Compound & Symmetry & Method & Result \\
\hline
Sc9HfAl2 & P4/mmm & r2SCAN & electron population outside the atomic regions per formula unit 0.30 \\
MgTl2SiSe4 & I-42m & GLLB-SC & CBM effective mass 0.35 mₑ \\
SrAg2Zn3 & P6/mmm & r2SCAN & free-carrier plasma frequency 6.51 eV; v_F,rms 8.70 ×10⁵ m/s; ρ·λ 11.2 ×10⁻¹⁶ Ω m²; lowest Drude plasma frequency 6.13 eV; maximum plasma energy ħω_p 7.20 eV; product of bulk resistivity and mean free path (ρ_0λ) along the optimal axis 9.86 ×10⁻¹⁶ Ω m² \\
Na2SbAsTe4 & P2/m & r²SCAN+rVV10 & electric field gradient V_zz at Sb 1.95 ×10²¹ V/m²; electric field gradient asymmetry η at the antimony nucleus 0.53; magnitude of the Sb quadrupole coupling constant 25.6 MHz; highest nuclear quadrupole resonance frequency of antimony 7.32 MHz; electric field gradient V_zz at As -1.15 ×10²¹ V/m²; electric field gradient asymmetry η at the arsenic nucleus 0.29 \\